We ran DFT (r2SCAN) on ScZr$_2$FeCu$_2$Al$_3$ (#38) and found that its principal component of the electric field gradient at the scandium site is -3.03 ×10²¹ V/m², its EFG asymmetry parameter η at the Sc site is 0.17, its magnitude of C$_Q$(Sc) is 16.1 MHz, its highest Sc NQR frequency is 3.44 MHz, its principal component of the electric field gradient at the zirconium site is -4.67 ×10²¹ V/m² and its EFG asymmetry parameter η at the Zr site is 0.06.

When BiF$_3$ (#44) is calculated with r2SCAN+rVV10, the principal component of the electric field gradient at the bismuth site is -19.2 ×10²¹ V/m², the EFG asymmetry parameter η at the Bi site is 0.06, the magnitude of C$_Q$(Bi) is 196 MHz and the highest Bi NQR frequency is 32.7 MHz.

When AgVO$_2$(SeO$_3$) (#57) is calculated with DFT (r2SCAN), the principal component of the electric field gradient at the silver site is -5.43 ×10²¹ V/m², the EFG asymmetry parameter η at the Ag site is 0.97, the principal component of the electric field gradient at the vanadium site is 2.82 ×10²¹ V/m², the EFG asymmetry parameter η at the V site is 0.12, the magnitude of C$_Q$(V) is 3.54 MHz and the highest V NQR frequency is 0.758 MHz.

When Sc$_3$MoC$_4$ (#71) is calculated with DFT (r2SCAN), the principal component of the electric field gradient at the molybdenum site is 9.54 ×10²¹ V/m², the EFG asymmetry parameter η at the Mo site is 0.27, the magnitude of C$_Q$(Mo) is 5.08 MHz, the highest Mo NQR frequency is 1.50 MHz, the principal component of the electric field gradient at the carbon site is 1.97 ×10²¹ V/m² and the EFG asymmetry parameter η at the C site is 0.09.

We ran r2SCAN+U on SrTb$_2$Fe$_2$O$_7$ (#136) and found that its principal component of the electric field gradient at the strontium site is -6.56 ×10²¹ V/m², its EFG asymmetry parameter η at the Sr site is 0.29, its magnitude of C$_Q$(Sr) is 48.3 MHz, its highest Sr NQR frequency is 8.00 MHz, its principal component of the electric field gradient at the iron site is 3.19 ×10²¹ V/m² and its EFG asymmetry parameter η at the Fe site is 0.38.

When Rb$_2$SbBr$_6$ (#225) is calculated with r2SCAN+rVV10, the principal component of the electric field gradient at the rubidium site is 0.00 ×10²¹ V/m², the principal component of the electric field gradient at the antimony site is 0.00 ×10²¹ V/m², the principal component of the electric field gradient at the bromine site is 36.9 ×10²¹ V/m², the EFG asymmetry parameter η at the Br site is 0.00, the magnitude of C$_Q$(Br) is 275 MHz and the highest Br NQR frequency is 138 MHz.

When GdFe$_2$Ge$_2$ (#139) is calculated with DFT (r2SCAN), the principal component of the electric field gradient at the gadolinium site is -1.89 ×10²¹ V/m², the EFG asymmetry parameter η at the Gd site is 0.00, the magnitude of C$_Q$(Gd) is 58.1 MHz, the highest Gd NQR frequency is 29.0 MHz, the principal component of the electric field gradient at the iron site is -0.73 ×10²¹ V/m² and the EFG asymmetry parameter η at the Fe site is 0.00.

We ran r2SCAN+rVV10 on Y4Sb2Te (I-42d) and found that its principal component of the electric field gradient at the tellurium site is 8.75 ×10²¹ V/m² and its EFG asymmetry parameter η at the Te site is 0.00.

When RbNaWS$_4$ (#11) is calculated with r2SCAN+rVV10, the principal component of the electric field gradient at the rubidium site is -1.95 ×10²¹ V/m², the EFG asymmetry parameter η at the Rb site is 0.60, the magnitude of C$_Q$(Rb) is 6.29 MHz, the highest Rb NQR frequency is 3.33 MHz, the principal component of the electric field gradient at the sodium site is 0.49 ×10²¹ V/m² and the EFG asymmetry parameter η at the Na site is 0.41.

We ran r2SCAN+rVV10 on Rb$_2$PH (#62) and found that its principal component of the electric field gradient at the rubidium site is -1.17 ×10²¹ V/m², its EFG asymmetry parameter η at the Rb site is 0.38, its magnitude of C$_Q$(Rb) is 3.78 MHz, its highest Rb NQR frequency is 1.93 MHz, its principal component of the electric field gradient at the phosphorus site is 11.0 ×10²¹ V/m² and its EFG asymmetry parameter η at the P site is 0.02.

When Pt$_4$Cu$_3$Al (#139) is calculated with DFT (r2SCAN), the principal component of the electric field gradient at the aluminum site is -0.82 ×10²¹ V/m², the EFG asymmetry parameter η at the Al site is 0.00, the magnitude of C$_Q$(Al) is 2.91 MHz and the highest Al NQR frequency is 0.872 MHz.

When BeCdSn$_2$As$_4$ (#121) is calculated with r2SCAN+rVV10, the principal component of the electric field gradient at the beryllium site is -0.015 ×10²¹ V/m², the EFG asymmetry parameter η at the Be site is 0.00, the magnitude of C$_Q$(Be) is 0.019 MHz, the highest Be NQR frequency is 0.009 MHz, the principal component of the electric field gradient at the cadmium site is 4.79 ×10²¹ V/m² and the EFG asymmetry parameter η at the Cd site is 0.00.

When C$_4$H$_7$NO$_4$ (#4) is calculated with r2SCAN+rVV10, the principal component of the electric field gradient at the nitrogen site is 2.75 ×10²¹ V/m², the EFG asymmetry parameter η at the N site is 0.16, the magnitude of C$_Q$(N) is 1.36 MHz and the highest N NQR frequency is 1.07 MHz.

When SrEuMnSe$_3$ (#63) is calculated with r2SCAN+rVV10, the principal component of the electric field gradient at the strontium site is -3.50 ×10²¹ V/m², the EFG asymmetry parameter η at the Sr site is 0.15, the magnitude of C$_Q$(Sr) is 25.8 MHz, the highest Sr NQR frequency is 4.29 MHz, the principal component of the electric field gradient at the europium site is 5.53 ×10²¹ V/m² and the EFG asymmetry parameter η at the Eu site is 0.35.

When Y$_4$Mg$_3$Zn (#123) is calculated with DFT (r2SCAN), the principal component of the electric field gradient at the zinc site is -0.68 ×10²¹ V/m², the EFG asymmetry parameter η at the Zn site is 0.00, the magnitude of C$_Q$(Zn) is 2.00 MHz and the highest Zn NQR frequency is 0.601 MHz.

We ran DFT (r2SCAN) on Ba$_2$Ni$_2$Ge$_2$N (#12) and found that its principal component of the electric field gradient at the nitrogen site is -0.91 ×10²¹ V/m², its EFG asymmetry parameter η at the N site is 0.79, its magnitude of C$_Q$(N) is 0.448 MHz and its highest N NQR frequency is 0.424 MHz.